DFT results

K₃AcAs₂S₈ (#15)
functional: r2SCAN+rVV10
formation energy: -1.1 eV per atom

HfB2O5 (P21/c)
functional: rev-vdW-DF2
formation energy: -3.0 eV per atom